formula; space group; case; theory; result
Be5 Pd1; F-43m, no. 216; (110) surface plane, terminated by a half-occupied layer of Be over PdBe3; r²SCAN; Be surface-atom displacement along the outward normal, referenced to the slab center -0.15 Å
B1 Sc3 Sn1; Pm-3m, no. 221; -; r²SCAN; "principal component of the electric field gradient at the scandium site -11.6 ×10²¹ V/m²; ηQ(Sc) 0.00; abs(CQ) for Sc 61.8 MHz; highest nuclear quadrupole resonance frequency of scandium 13.3 MHz; principal component of the electric field gradient at the tin site 0.00 ×10²¹ V/m²; principal component of the electric field gradient at the boron site 0.00 ×10²¹ V/m²"